Simulation summary

Crystal, Symmetry, Theory, Result
Eu3InO6, Cmc21, r²SCAN, conventional cell volume (40 atoms) 585.6 Å³; volume per atom 14.64 Å³
trigonal Au5Pb2O6, P-31m, LDA, unit cell volume (Z = 1) 194.4 Å³
Sr2PtZn3Ga4, P-4m2, r2SCAN+SOC, cell volume V (Z = 1) 200.1 Å³
trigonal Zr2H, P-3m1, r²SCAN, cell volume 99.48 Å³; number of formula units Z 2; volume per atom 16.58 Å³
monoclinic Ti6In6P2N, C2/m, PET-OMat-S (machine-learned potential), unit cell volume 582.0 Å³; number of formula units Z 2; volume per atom 19.40 Å³
trigonal Al6PAs4Sb, P3m1, PET-OMAD-S (machine-learned potential), unit-cell volume 280.6 Å³; number of formula units Z 1
SnO2, P3221, MACE-MPA-0 (machine-learned potential), volume of the unit cell 174.2 Å³; number of atoms in the cell 9
SrAgGa3, I4mm, GGA-PBEsol, unit-cell volume 208.5 Å³; number of atoms in the cell 10
monoclinic Na4AgF4Br, Cm, LDA, unit cell volume 293.1 Å³; number of formula units Z 2
LiBaN, P63/mmc, GGA-PBE, volume of the conventional unit cell (Z = 2) 103.9 Å³
hexagonal SiGe, P-6m2, Tersoff (force field), cell volume 170.2 Å³; number of atoms in the cell 8
monoclinic LiPu2F8, C2/m, r²SCAN, unit-cell volume 291.3 Å³; number of atoms in the cell 22
orthorhombic CaCdAsI, Pmm2, GGA-PBE, cell volume V 159.3 Å³; number of atoms in the cell 4; volume per atom 39.83 Å³
tetragonal SrIr2As2, I4/mmm, AM05, cell volume (10 atoms) 196.6 Å³
cubic NiAuIn, F-43m, PET-OMat-S (machine-learned potential), cell volume V 224.0 Å³; number of atoms in the cell 12
CaB3O3(OH)5·4H2O, P21/c, r2SCAN+D3, conventional cell volume 944.2 Å³; number of formula units Z 4; volume per atom 8.140 Å³
tetragonal Ag2AlInTe4, I-4, optB88-vdW, conventional cell volume (16 atoms) 539.3 Å³
hexagonal HfTiCSb, P63mc, r²SCAN, unit cell volume 129.1 Å³; number of formula units Z 2; volume per atom 16.14 Å³
rhombohedral HfCl, R-3m, r2SCAN+rVV10, volume of the unit cell (hexagonal axes) 259.3 Å³; number of formula units Z 6; volume per atom 21.61 Å³
monoclinic CsTaO3, P21/c, HSE, unit cell volume 771.2 Å³; number of atoms in the cell 40
tetragonal ScNbP2, P4/mmm, GGA-PBEsol, unit cell volume (Z = 1) 66.50 Å³
tetragonal OsGaAl, I4mm, r²SCAN, volume of the conventional unit cell (Z = 2) 83.19 Å³
trigonal NiCu3Al2, P-3m1, vdW-DF-cx, volume of the conventional unit cell 74.70 Å³; number of formula units Z 1; volume per atom 12.45 Å³
orthorhombic ScIrGa, Pnma, PET-OMat-S (machine-learned potential), volume of the conventional unit cell (Z = 4) 208.1 Å³